Computed values

* Mg2Hg3SeSTe3 (C2221): PET-OMAD-S+D3(BJ) (machine-learned potential) cell volume 1190 Å³, number of formula units Z 4, volume per atom 29.74 Å³
* O7Sc2Zr2 (C2/m, #12): optB88-vdW conventional cell volume (Z = 2) 326.5 Å³